Simulation summary

Formula, Symmetry, Method, Remark, Result
fcc lead, -, PET-MAD-S 1.6 (machine-learned potential), -, cell volume V (4 atoms) 125.1 Å³
vanadium monoselenide, "P6_3/mmc, No. 194", DFT-PBE, not the ground state, cell volume V 71.20 Å³; number of formula units Z 2